iron sesquioxide [C2/m], wavelength: 193 / HSE06 / refractive index at 193 nm on HSE06's bands 1.86 / birefringence at 193 nm on HSE06's bands 0.226
BiSb7Te12 [C2/m], antisite Bi on the Sb sublattice, 8j position, fractional coordinates 0.15, 0.38, 0.19, at the defect's most favourable allowed chemical potentials / r2SCAN+rVV10 with HSE06 band edges / formation energy with Fermi level in mid gap 0.00 eV
barium zinc titanium fluoride BaZnTiF7 [P2_1/c] / r2SCAN+U / field gradient Vzz (Ba) -6.05 ×10²¹ V/m² / field gradient's asymmetry (Ba) 0.55 / quadrupole coupling size (Ba) 34.5 MHz / highest NQR line (Ba) 18.1 MHz / field gradient Vzz (Zn) -3.03 ×10²¹ V/m² / field gradient's asymmetry (Zn) 0.38
BaAg3 [Pnma] / r2SCAN / mean Bader basin volume (Ba) 28.0 Å³ / mean Bader basin volume (Ag) 24.6 Å³
ScPt/4H-SiC(000-1) contact / r2SCAN / interface energy 1.52 J/m²
titanium niobium telluride TiNbTe4 [C2/m], NSP calculation / r2SCAN+D4 / density 6.53 g/cm³ / states at Fermi level 0.382 per eV per atom
β-Ga2O3 [C2/m], Li on Ga's site next to S on O's site / HSE06 (remark: Li_Ga–S_O(+6) may not be converged; S_O(+4) may not be converged; the host may rearrange around S_O(+4)) / binding energy (positive if they attract) (Li_Ga(+1) + S_O(+4) + h⁺ → Li_Ga–S_O(+6)) 6.09 eV
AlGeSe [R-3m], hole carriers / HSE06+SOC / highest power factor over relaxation time (with a coefficient of at least 100 microvolt per K, 300 K) 3.9 ×10¹⁰ W/(m K² s) / highest power factor over relaxation time (with a coefficient of at least 100 microvolt per K, 600 K) 12 ×10¹⁰ W/(m K² s)
intermetallic Y2MgNi2 [P4/mbm] / r2SCAN / mean Bader charge (Y) 1.47 e / mean Bader charge (Mg) 0.91 e / mean Bader charge (Ni) -1.92 e
NdTeF [P4/nmm] / r2SCAN / field gradient Vzz (Te) -3.97 ×10²¹ V/m² / field gradient's asymmetry (Te) 0.00 / field gradient Vzz (F) -0.62 ×10²¹ V/m² / field gradient's asymmetry (F) 0.00
LaAg2PuO2Se2 [P4mm] / r2SCAN / electron density of states mass 3.2 m_e / effective density of conduction states at 300 K 1.4e+20 per cm³ / distance to the next conduction band of its spin 0.06 eV / hole density of states mass 26 m_e / effective density of valence states at 300 K 3.3e+21 per cm³ / distance to the next valence band of its spin 0.00 eV
Ga7PSb6 [I-4m2] / r2SCAN (remark: without LO-TO splitting) / top optical phonon 315 cm⁻¹